compound & space group & theory & remark & result \\
\hline
PdV2O6 & P42/mnm & r2SCAN+U+rVV10 & - & total magnetic moment 0.00 μB per formula unit \\
MnCr6Ga6 & #71 & WC & another spin order may be lower & magnetic moment 4.13 μB per formula unit \\